- Ti2O3 in Immm, (101) surface, ending in Ti over O: r2SCAN+U magnetization integrated within the sphere around each topmost Ti atom 0.59 μ_B
- Ca2ScWO6(010) slab in P2_1/c, O termination above O and Ca: r2SCAN+U magnetization integrated within the sphere around each topmost W atom 0.31 μ_B